First-principles data

formula, space group, system, theory, result
calcium hafnium oxide (Ca2HfO4), I4/mmm, -, SevenNet-l3i5 (machine-learned potential), frequency of the lowest Γ-point optical mode (negative values denote imaginary frequencies) -117.3 cm⁻¹
NaCa3Si8, R-3m, -, DFT-r2SCAN, computed bandgap 0.00 eV
Ca2Ge, Pnma, -, HSE06+D3, formation energy from the elements -0.74 eV atom⁻¹
Ba5Nb4O15, P-3m1, holes, HSE06 + SOC, maximum power factor divided by relaxation time at 300 K 15 ×10¹⁰ W/(m K² s); maximum power factor divided by relaxation time at 600 K 23 ×10¹⁰ W/(m K² s); maximum power factor divided by relaxation time at 900 K 25 ×10¹⁰ W/(m K² s)